Computed values

Formula, Space group, Functional, Result
Ta₄NiP, No. 124, PBEsol+SOC, ΔSC 0.29 meV; superconducting gap spread 30 %; London penetration depth λL 87 nm; superconducting coherence length 110 nm; electronic heat capacity coefficient renormalised by electron-phonon coupling 18 mJ/(K² mol of formula units); sum of the spin-up and spin-down DOS at the Fermi energy 0.81 per eV per atom
La2Cu2In, P4/mbm, r²SCAN, ΔSC 0.32 meV; superconducting gap spread 29 %; London penetration depth λL 76 nm; superconducting coherence length 150 nm; electronic heat capacity coefficient renormalised by electron-phonon coupling 14 mJ/(K² mol of formula units); sum of the spin-up and spin-down DOS at the Fermi energy 0.69 per eV per atom
V6SnSb, Pm-3, r²SCAN, ΔSC 2.1 meV; superconducting gap spread 55 %; London penetration depth λL 94 nm; superconducting coherence length 12 nm; electronic heat capacity coefficient renormalised by electron-phonon coupling 35 mJ/(K² mol of formula units); sum of the spin-up and spin-down DOS at the Fermi energy 0.92 per eV per atom
MgRhB, No. 180, r²SCAN, ΔSC 0.42 meV; superconducting gap spread 41 %; London penetration depth λL 120 nm; superconducting coherence length 95 nm; electronic heat capacity coefficient renormalised by electron-phonon coupling 2.5 mJ/(K² mol of formula units); sum of the spin-up and spin-down DOS at the Fermi energy 0.23 per eV per atom
Ta3C2, R-3m, PBEsol+SOC, ΔSC 0.020 meV; London penetration depth λL 46 nm; superconducting coherence length 5300 nm; electronic heat capacity coefficient renormalised by electron-phonon coupling 4.1 mJ/(K² mol of formula units); sum of the spin-up and spin-down DOS at the Fermi energy 0.26 per eV per atom; plasma energy ħω_p 5.0 eV
HfNb₁₅, No. 221, r²SCAN, ΔSC 3.8 meV; superconducting gap spread 17 %; London penetration depth λL 44 nm; superconducting coherence length 9.9 nm; electronic heat capacity coefficient renormalised by electron-phonon coupling 160 mJ/(K² mol of formula units); sum of the spin-up and spin-down DOS at the Fermi energy 1.47 per eV per atom
ScIr3B, Pm-3m, PBEsol+SOC, ΔSC 0.023 meV; London penetration depth λL 57 nm; superconducting coherence length 3000 nm; electronic heat capacity coefficient renormalised by electron-phonon coupling 7.0 mJ/(K² mol of formula units); sum of the spin-up and spin-down DOS at the Fermi energy 0.44 per eV per atom; plasma energy ħω_p 4.0 eV
Sc₃RuPt₂Ga₃, No. 189, r²SCAN, ΔSC 0.14 meV; superconducting gap spread 40 %; London penetration depth λL 76 nm; superconducting coherence length 340 nm; electronic heat capacity coefficient renormalised by electron-phonon coupling 17 mJ/(K² mol of formula units); sum of the spin-up and spin-down DOS at the Fermi energy 0.55 per eV per atom